{"formula": "Nb3PtN", "sg": "#47", "xc": "HSE06", "formation energy per atom [eV atom⁻¹]": -0.74}
{"formula": "Sc4GeSe2", "sg": "#63", "xc": "r²SCAN", "Fermi-level density of states [per eV per atom]": 0.65}